Simulation summary

formula  symmetry  theory  linear dichroism of the P K edge [Mb]  depth of the P K edge's first peak under the conduction band by the Bethe-Salpeter equation [eV]
PF3  Pnma  BSE on r2SCAN  1.56  6.7
orthorhombic PrPS  Pnma, No. 62  BSE on r2SCAN  0.48  -0.1
monoclinic TlHPO3  P2_1/c, No. 14  BSE on r2SCAN  0.52  0.4